DFT results

r2SCAN meta-GGA predicts that Au3IrOF4 (P-1, no. 2) (remark: the magnetic order is undecided) has a total spin moment of 0.5 μB per formula unit.

r²SCAN+rVV10 predicts that chalcopyrite cadmium tin diarsenide (I-42d, no. 122) has a total magnetic moment per formula unit of 0.00 μB.

DFT (PBEsol) gives Ir2Co4AlGa5 (I4/mmm, no. 139) (remark: another spin order may be lower) a total magnetic moment of 0.93 μB per formula unit.

r²SCAN+rVV10 gives Hg2Sb3 (P-31m, no. 162) a net magnetic moment of 0.00 μB per formula unit.

r²SCAN+rVV10 gives Na2Y2NpS6 (C2/m, no. 12) a magnetic moment of 0.00 μB/formula unit.

r²SCAN+D3(BJ) gives HfZrTi2V2Ru2 (P-4m2, no. 115) a total spin moment per formula unit of 0.00 μB.

r2SCAN meta-GGA gives TlNbO3 (Fd-3m) a net magnetic moment of 0.00 μB per formula unit.

r²SCAN+U+rVV10 predicts that cobalt(IV) oxide (R-3m, no. 166) has a magnetic moment of 0.00 μB per formula unit.

r²SCAN+U gives LiV2F7 (C2/c, no. 15) (remark: the magnetic order is undecided) a total spin moment per formula unit of 4.0 μB.

r2SCAN meta-GGA predicts that tI-Na2ZnSn5 has a magnetic moment per formula unit of 0.00 μB.

DFT (PBEsol) predicts that La3NdTe4Cl4 (P-1, no. 2) (remark: another spin order may be lower) has a total spin moment of 3.0 μB/formula unit.

r2SCAN meta-GGA predicts that cubic pyrochlore Ca2Os2O7 has a net moment per formula unit of 0.00 μB.